Computed values

Q: What does DFT (r2SCAN) give for orthorhombic AlCoFe2 [Immm, orthorhombic]?
A: The total spin moment per formula unit is 6.45 μB.

Task: estimate the r2SCAN+rVV10 result for cubic Sc16Sb15Te [Im-3m, cubic].
Answer: total spin moment per formula unit 0.00 μB

Task: estimate the DFT (r2SCAN) result for tetragonal Sn2Ni2Sr [I4/mmm, tetragonal].
Answer: total spin moment per formula unit 0.00 μB

Q: What does DFT (r2SCAN) give for hexagonal Mo3N2 [P63/mcm, hexagonal]?
A: The total spin moment per formula unit is 0.00 μB.

Q: What does r2SCAN+SOC give for L21 Au2MnIn?
A: The total spin moment per formula unit is 4.17 μB.

Q: What does r2SCAN+rVV10 give for LiSbF6 [R-3]?
A: The total spin moment per formula unit is 0.00 μB.

Q: What does hybrid DFT (HSE06) give for monoclinic Sn3Zn3Cu6Se4S8 [Cm, monoclinic]?
A: The total spin moment per formula unit is 0.00 μB.

Task: estimate the DFT-PBE result for hexagonal ZnCuO2 [P-6m2, hexagonal] (remark: doubtful).
Answer: total spin moment per formula unit 0.15 μB

Q: What does PBE+U give for hexagonal NbMn3Cu2O8 [P63mc, hexagonal] (remark: another spin order may be lower)?
A: The total spin moment per formula unit is 12.00 μB.

Task: estimate the DFT (r2SCAN) result for hexagonal Cr3InSe3 [P63/m, hexagonal].
Answer: total spin moment per formula unit 0.00 μB

Task: estimate the PBE+U result for La4TlNiO8 [Cmmm] (remark: another spin order may be lower).
Answer: total spin moment per formula unit 1.29 μB

Task: estimate the DFT (r2SCAN) result for tetragonal Ga3Zn2Cu2P5 [I-4m2, tetragonal].
Answer: total spin moment per formula unit 0.00 μB

Q: What does rSCAN give for rhombohedral ReAuAgCl6 [R3, rhombohedral] (remark: another spin order may be lower)?
A: The total spin moment per formula unit is 3.00 μB.

Task: estimate the DFT (r2SCAN) result for wolframite-type TaInO4.
Answer: total spin moment per formula unit 0.00 μB

Task: estimate the r2SCAN+rVV10 result for Si(OH)4 [I-4].
Answer: total spin moment per formula unit 0.00 μB

Task: estimate the WC result for tetragonal CuWBa2O6 [I4/mmm, tetragonal] (remark: doubtful: the run may have ended in a false, metastable or unconverged electronic or spin state).
Answer: total spin moment per formula unit 0.00 μB

Task: estimate the DFT (r2SCAN) result for orthorhombic Ti4Bi6FeO18 [Fmm2, orthorhombic] (remark: other calculations of this phase find no net moment).
Answer: total spin moment per formula unit 4.12 μB

Task: estimate the r2SCAN+rVV10 result for Y2SbAs [R-3m].
Answer: total spin moment per formula unit 0.00 μB

Task: estimate the DFT (r2SCAN) result for tetragonal Sn4Ca [I4/m, tetragonal].
Answer: total spin moment per formula unit 0.00 μB

Q: What does r2SCAN+rVV10 give for Hg2In8SnSe3S13 [Cm]?
A: The total spin moment per formula unit is 0.00 μB.

Task: estimate the DFT (r2SCAN) result for cubic RhTa3Ge2C [Fd-3m, cubic].
Answer: total spin moment per formula unit 0.00 μB

Task: estimate the DFT (r2SCAN) result for tetragonal CoMnLaGe2 [I-4m2, tetragonal].
Answer: total spin moment per formula unit 0.00 μB

Task: estimate the DFT (r2SCAN) result for monoclinic FeCr3O8H4 [Cm, monoclinic].
Answer: total spin moment per formula unit 4.0 μB

Task: estimate the hybrid DFT (HSE06) result for monoclinic WLu2O6 [C2/c, monoclinic].
Answer: total spin moment per formula unit 0.00 μB

Task: estimate the DFT-PBEsol result for MnNi2Al [Fm-3m].
Answer: total spin moment per formula unit 3.98 μB

Q: What does r2SCAN+rVV10 give for monoclinic NiSc3Si3 [C2/m, monoclinic]?
A: The total spin moment per formula unit is 0.00 μB.

Task: estimate the DFT-PBEsol result for SmFeSi [P4/nmm] (remark: other calculations of this phase find no net moment).
Answer: total spin moment per formula unit 5.92 μB

Task: estimate the r2SCAN+rVV10 result for CoTiW2S6 [P312] (remark: the magnetic order is undecided).
Answer: total spin moment per formula unit 0.66 μB

Task: estimate the DFT (r2SCAN) result for cubic TlScCs2H6 [Fm-3m, cubic].
Answer: total spin moment per formula unit 0.00 μB

Q: What does DFT (r2SCAN) give for monoclinic VMn2Na2Se4 [C2/m, monoclinic]?
A: The total spin moment per formula unit is 0.00 μB.

Task: estimate the r2SCAN+rVV10 result for monoclinic BiBF6 [Cm, monoclinic].
Answer: total spin moment per formula unit 0.00 μB

Task: estimate the DFT (r2SCAN) result for tetragonal Y2AsO8P [I-4m2, tetragonal].
Answer: total spin moment per formula unit 0.00 μB